DFT results

hexagonal ordered Ba0.5Ca0.5As (P-6m2, hexagonal), conduction-band electrons by HSE06 with spin–orbit coupling => Seebeck coefficient at 900 K (doping 1e+18 per cm³) -236 μV/K, Seebeck coefficient at 900 K (doping 1e+19 per cm³) -296 μV/K, Seebeck coefficient at 900 K (doping 1e+20 per cm³) -154 μV/K
tetragonal TiPbO3, -1% uniaxial strain along [100] by DFT (r2SCAN) => density 7.573 g/cm³, mean distance to the nearest neighbour 1.979 Å, longest distance from O to its first shell of neighbours 1.980 Å, mean transverse strain 0.680 %; vs lab value: unstrained TiPbO3 (tetragonal perovskite, P4mm): density 7.97 g/cm³
monoclinic CeCs2Br4Cl2 (C2/m, monoclinic) by r2SCAN+rVV10 => distance to the next valence band 0.09 eV
monoclinic V3Mg4CaO12 (Cc, monoclinic) by r2SCAN+U => elastic constant (C11) 222 GPa, elastic constant (C12) 81.5 GPa, elastic constant (C13) 80.1 GPa, elastic constant (C22) 223 GPa, elastic constant (C23) 80.1 GPa, elastic constant (C33) 178 GPa
tetragonal ordered In0.5Al0.5N(102) surface (I-42d, tetragonal) by the study of a molecule's splitting in DFT (r2SCAN, on a path from the gas that only a learned potential relaxed) (remark: on (102)) => barrier to splitting gaseous H2 in r2SCAN 0 eV
tetragonal AgZnSb (P4/nmm, tetragonal) by DFT-PBEsol => lowest optical phonon at the zone centre (negative if imaginary) 41.58 cm⁻¹
Zr2N2BrI (Pmm2) by DFT (LDA) => mean electron effective mass 0.41 m_e
FePd5Sb (P4/mmm) by DFT (r2SCAN) => net magnetic moment 0.0 μB/atom
HgGeSb2 (I-42d) by r2SCAN+rVV10 => energy of the cheapest swap of two unlike atoms 0.47 eV
orthorhombic Bi2O2S (Pnnm, orthorhombic), sulfur 2p core state, reference: 2H-TaS2, in space group 194 by DFT (r2SCAN) => binding energy from the valence band top 159.52 eV, binding energy shift -1.29 eV, initial state part of the shift -1.39 eV, screening part of the shift 0.10 eV
orthorhombic SnNiSb (Pmn2_1, orthorhombic) by MACE-MPA-0 (machine-learned potential) (remark: doubtful: it relaxed to a cell whose proportions differ from the given one's by over 8%) => bulk modulus 82 GPa
rhombohedral InSbTe3 (R3m, rhombohedral) by r2SCAN+rVV10 shifted to the HSE06 gap => theoretical onset above band gap 0.69 eV, onset of direct absorption at 10 per μm 1.30 eV, direct absorption at 589 nm 59 per μm, efficiency of an ideal solar cell 0.5 μm thick by direct absorption 3.3 %
MnGaO3 (Cmcm) by r2SCAN+U and HSE06 => strongest infrared line 450 cm-1, strongest infrared line's intensity 1352 km/mol, total infrared intensity 3558 km/mol, highest polar longitudinal frequency 759 cm-1
Pt5PdZn4 (P4/mmm) by DFT-PBEsol => formation energy -0.5 eV/atom
orthorhombic InKF4 (Pnma, orthorhombic) by DFT (r2SCAN) => electron mass (along c) 0.58 m_e, electron mass (along b) 0.60 m_e, electron mass (along a) 0.77 m_e
tetragonal Ag8Cu4Sr (I4/mmm, tetragonal) by DFT (r2SCAN) => width of hyperbolic range 0.00 eV, mean interband ε2 from 800 to 2500 nm 39